DFT results

With r2SCAN, we obtain for MgNi7Sb2 (I4/mmm) a mean Bader charge (Mg) of 1.59 e, a mean Bader charge (Ni) of -0.29 e and a mean Bader charge (Sb) of 0.23 e.
With r2SCAN, we obtain for MgOF (C2/m) a static permittivity of 7.9.